Calculated properties

According to r2SCAN with HSE06 band edges, a Te interstitial (Te_{i}) in Nb2Ba4TeO12 (R3m) (remark: further charges may be stable) has a 0–0 transition energy for hole capture starting from charge state +5 of 2.50 eV, a Franck–Condon shift for hole capture at charge +5 of 1.51 eV, a mean phonon energy ħω for hole capture at q = +5 of 73 meV, a lower bound on the HR factor for hole capture at charge +5 of 20.7, a classical NMP hole-capture barrier (initial charge state +5) of 0.16 eV and a luminescence band maximum for radiative capture of a hole by the defect with charge +5 of 0.99 eV.
At the r2SCAN with HSE06 band edges level, interstitial Ge in Sn3GeO8 (Immm) (remark: further charges may be stable) shows a 0–0 transition energy for hole capture starting from charge state +2 of 1.57 eV.
At the r2SCAN with HSE06 band edges level, interstitial Ti in ZrO2 (P42/nmc) (remark: further charges may be stable) shows a 0–0 transition energy for hole capture starting from charge state +2 of 3.32 eV, a Franck–Condon shift for hole capture at charge +2 of 0.94 eV, a mean phonon energy ħω for hole capture at q = +2 of 62 meV, a lower bound on the HR factor for hole capture at charge +2 of 15.1 and a luminescence band maximum for radiative capture of a hole by the defect with charge +2 of 2.38 eV.
According to r2SCAN+rVV10 with HSE06 band edges, a vacant Te site (Vac_{Te}) in indium monotelluride (R-3m) has a 0–0 transition energy for hole capture starting from charge state -1 of 0.49 eV, a Franck–Condon shift for hole capture at charge -1 of 0.32 eV, a mean phonon energy ħω for hole capture at q = -1 of 9 meV, a lower bound on the HR factor for hole capture at charge -1 of 36.3 and a classical NMP hole-capture barrier (initial charge state -1) of 0.02 eV.
According to r2SCAN with HSE06 band edges, O at the P position (O_{P}) in SnBeAsP (I2_12_12_1) (remark: further charges may be stable) has a zero-phonon energy for electron capture at a centre of charge +1 of 1.20 eV, a lattice relaxation energy for electron capture by the +1 charge state of 0.36 eV, a ⟨ħω⟩ (e⁻ capture, initial q = +1) of 28 meV, a lower bound on the electron–phonon coupling strength (Huang–Rhys S) for electron capture at defect charge +1 of 12.6, a classical activation energy for non-radiative electron capture by a centre of charge +1 of 0.49 eV and an emission peak energy for radiative electron capture in charge state +1 of 0.84 eV.
According to r2SCAN with HSE06 band edges, Y at the Sr position (Y_{Sr}) in NiSrF6 (R-3m) (remark: further charges may be stable) has a 0–0 transition energy for hole capture starting from charge state 0 of 2.24 eV, a Franck–Condon shift for hole capture at charge 0 of 1.03 eV, a mean phonon energy ħω for hole capture at q = 0 of 47 meV, a lower bound on the HR factor for hole capture at charge 0 of 22.0, a classical NMP hole-capture barrier (initial charge state 0) of 0.36 eV and a luminescence band maximum for radiative capture of a hole by the defect with charge 0 of 1.21 eV.
According to HSE06, Mo at the Ti position (Mo_{Ti}) in anatase titania (I4_1/amd) (remark: further charges may be stable) has a 0–0 transition energy for hole capture starting from charge state +1 of 2.79 eV, a Franck–Condon shift for hole capture at charge +1 of 0.94 eV, a mean phonon energy ħω for hole capture at q = +1 of 85 meV, a lower bound on the HR factor for hole capture at charge +1 of 11.0, a classical NMP hole-capture barrier (initial charge state +1) of 0.92 eV and a luminescence band maximum for radiative capture of a hole by the defect with charge +1 of 1.85 eV.
At the r2SCAN+rVV10 with HSE06 band edges level, a vacant As site (Vac_{As}) in In4CdAs4Se (R3m) (Wyckoff position 3a (0, 0, 0.05)) (remark: further charges may be stable) shows a 0–0 transition energy for hole capture starting from charge state +2 of 0.28 eV, a Franck–Condon shift for hole capture at charge +2 of 0.64 eV, a mean phonon energy ħω for hole capture at q = +2 of 11 meV, a lower bound on the HR factor for hole capture at charge +2 of 60.3 and a classical NMP hole-capture barrier (initial charge state +2) of 0.05 eV.
At the r2SCAN with HSE06 band edges level, a vacant Nb site (Vac_{Nb}) in Nb13CuO33 (C2/m) (4i Wyckoff site with reduced coordinates (0.14, 0, 0.97)) (remark: By its imaginary polar vibration the perfect crystal would distort at 0 K, and these numbers are for the undistorted form) shows a 0–0 transition energy for hole capture starting from charge state -5 of 1.36 eV and a classical NMP hole-capture barrier (initial charge state -5) of 0.12 eV.
At the r2SCAN with HSE06 band edges level, Al on Si's site in Na5Nd4Si4O16F (I-4) shows a zero-phonon energy for electron capture at a centre of charge 0 of 5.00 eV, a lattice relaxation energy for electron capture by the 0 charge state of 1.13 eV, a ⟨ħω⟩ (e⁻ capture, initial q = 0) of 58 meV, a lower bound on the electron–phonon coupling strength (Huang–Rhys S) for electron capture at defect charge 0 of 19.5, a classical activation energy for non-radiative electron capture by a centre of charge 0 of 3.31 eV and an emission peak energy for radiative electron capture in charge state 0 of 3.87 eV.
According to r2SCAN+rVV10 with HSE06 band edges, a vacant Sb site (Vac_{Sb}) in AlGa4Sb5 (R3m) (Wyckoff position 3a (0, 0, 0.25)) (remark: further charges may be stable) has a zero-phonon energy for electron capture at a centre of charge -1 of 0.60 eV and a lattice relaxation energy for electron capture by the -1 charge state of 0.77 eV.
According to r2SCAN with HSE06 band edges, a vacant O site (Vac_{O}) in BiY3O7 (P-1) (2i Wyckoff site with reduced coordinates (0.45, 0.36, 0.66)) (remark: further charges may be stable) has a 0–0 transition energy for hole capture starting from charge state 0 of 1.71 eV, a Franck–Condon shift for hole capture at charge 0 of 0.81 eV, a classical NMP hole-capture barrier (initial charge state 0) of 0.25 eV and a luminescence band maximum for radiative capture of a hole by the defect with charge 0 of 0.90 eV.
According to r2SCAN+rVV10 with HSE06 band edges, a vacant Cd site (Vac_{Cd}) in InCdPS (R3m) has a zero-phonon energy for electron capture at a centre of charge -1 of 0.60 eV, a lattice relaxation energy for electron capture by the -1 charge state of 0.61 eV, a ⟨ħω⟩ (e⁻ capture, initial q = -1) of 18 meV, a lower bound on the electron–phonon coupling strength (Huang–Rhys S) for electron capture at defect charge -1 of 35.0 and a classical activation energy for non-radiative electron capture by a centre of charge -1 of 0.00 eV.
According to r2SCAN with HSE06 band edges, C at the N position (C_{N}) in Ba4B2ON4 (Cmce) has a zero-phonon energy for electron capture at a centre of charge 0 of 2.30 eV, a ⟨ħω⟩ (e⁻ capture, initial q = 0) of 72 meV and an emission peak energy for radiative electron capture in charge state 0 of 1.63 eV.
According to r2SCAN+rVV10 with HSE06 band edges, F at the O position (F_{O}) in PdSe2O5 (C2/c) (8f site, fractional coordinates 0.13, 0.23, 0.13) has a 0–0 transition energy for hole capture starting from charge state 0 of 1.64 eV.
According to r2SCAN with HSE06 band edges, As on O's site in Dy2O3 (Ia-3) (remark: further charges may be stable) has a 0–0 transition energy for hole capture starting from charge state -1 of 3.36 eV, a Franck–Condon shift for hole capture at charge -1 of 0.98 eV, a mean phonon energy ħω for hole capture at q = -1 of 49 meV, a lower bound on the HR factor for hole capture at charge -1 of 20.1, a classical NMP hole-capture barrier (initial charge state -1) of 1.46 eV and a luminescence band maximum for radiative capture of a hole by the defect with charge -1 of 2.39 eV.
At the r2SCAN+rVV10 with HSE06 band edges level, Tb at the Th position (Tb_{Th}) in ThBaBr6 (Pmma) (remark: further charges may be stable) shows a zero-phonon energy for electron capture at a centre of charge 0 of 3.02 eV, a lattice relaxation energy for electron capture by the 0 charge state of 1.09 eV, a ⟨ħω⟩ (e⁻ capture, initial q = 0) of 16 meV, a lower bound on the electron–phonon coupling strength (Huang–Rhys S) for electron capture at defect charge 0 of 66.4, a classical activation energy for non-radiative electron capture by a centre of charge 0 of 0.86 eV and an emission peak energy for radiative electron capture in charge state 0 of 1.93 eV.
According to r2SCAN with HSE06 band edges, Pb at the Bi position (Pb_{Bi}) in Cr4BiRbO14 (P2_1/c) has a zero-phonon energy for electron capture at a centre of charge 0 of 2.24 eV, a lattice relaxation energy for electron capture by the 0 charge state of 0.85 eV, a ⟨ħω⟩ (e⁻ capture, initial q = 0) of 65 meV, a lower bound on the electron–phonon coupling strength (Huang–Rhys S) for electron capture at defect charge 0 of 13.1, a classical activation energy for non-radiative electron capture by a centre of charge 0 of 0.57 eV and an emission peak energy for radiative electron capture in charge state 0 of 1.39 eV.
According to r2SCAN with HSE06 band edges, a Zn antisite on the S site (Zn_{S}) in ZnDy2S4 (Pnma) (8d site (0.17, 0.52, 0.25)) (remark: further charges may be stable) has a 0–0 transition energy for hole capture starting from charge state 0 of 2.38 eV, a Franck–Condon shift for hole capture at charge 0 of 0.74 eV, a luminescence band maximum for radiative capture of a hole by the defect with charge 0 of 1.64 eV and a PL band width W(300 K) for hole capture by the 0 state of 0.47 eV.
According to r2SCAN with HSE06 band edges, N at the O position (N_{O}) in yttrium aluminium monoclinic (Y4Al2O9) (on the 4e position, fractional coordinates 0.11, 0.74, 0.54) has a zero-phonon energy for electron capture at a centre of charge 0 of 3.66 eV, a lattice relaxation energy for electron capture by the 0 charge state of 1.45 eV, a ⟨ħω⟩ (e⁻ capture, initial q = 0) of 56 meV, a lower bound on the electron–phonon coupling strength (Huang–Rhys S) for electron capture at defect charge 0 of 25.8 and an emission peak energy for radiative electron capture in charge state 0 of 2.21 eV.
At the r2SCAN+rVV10 with HSE06 band edges level, interstitial N in 2H-WS2 (P63/mmc) shows a zero-phonon energy for electron capture at a centre of charge 0 of 0.91 eV, a lattice relaxation energy for electron capture by the 0 charge state of 0.11 eV, a ⟨ħω⟩ (e⁻ capture, initial q = 0) of 32 meV, a lower bound on the electron–phonon coupling strength (Huang–Rhys S) for electron capture at defect charge 0 of 3.4, a classical activation energy for non-radiative electron capture by a centre of charge 0 of 1.49 eV and an emission peak energy for radiative electron capture in charge state 0 of 0.80 eV.
At the r2SCAN with HSE06 band edges level, N at the O position (N_{O}) in BaMoO6Se (P2_1/c) (on the 4e position, fractional coordinates 0.06, 0.02, 0.23) (remark: further charges may be stable) shows a zero-phonon energy for electron capture at a centre of charge 0 of 2.45 eV, a lattice relaxation energy for electron capture by the 0 charge state of 1.08 eV, a ⟨ħω⟩ (e⁻ capture, initial q = 0) of 57 meV, a lower bound on the electron–phonon coupling strength (Huang–Rhys S) for electron capture at defect charge 0 of 19.0, a classical activation energy for non-radiative electron capture by a centre of charge 0 of 0.43 eV and an emission peak energy for radiative electron capture in charge state 0 of 1.37 eV.
According to r2SCAN with HSE06 band edges, Fe at the Mg position (Fe_{Mg}) in HgMgS2 (P3m1) has a 0–0 transition energy for hole capture starting from charge state 0 of 0.97 eV, a Franck–Condon shift for hole capture at charge 0 of 0.36 eV, a mean phonon energy ħω for hole capture at q = 0 of 34 meV, a lower bound on the HR factor for hole capture at charge 0 of 10.8, a classical NMP hole-capture barrier (initial charge state 0) of 0.26 eV and a luminescence band maximum for radiative capture of a hole by the defect with charge 0 of 0.61 eV.
According to r2SCAN with HSE06 band edges, a vacant Ca site (Vac_{Ca}) in ilmenite-type calcium tin oxide has a zero-phonon energy for electron capture at a centre of charge -1 of 2.93 eV, a lattice relaxation energy for electron capture by the -1 charge state of 1.15 eV, a ⟨ħω⟩ (e⁻ capture, initial q = -1) of 52 meV, a lower bound on the electron–phonon coupling strength (Huang–Rhys S) for electron capture at defect charge -1 of 21.9, a classical activation energy for non-radiative electron capture by a centre of charge -1 of 0.69 eV and an emission peak energy for radiative electron capture in charge state -1 of 1.78 eV.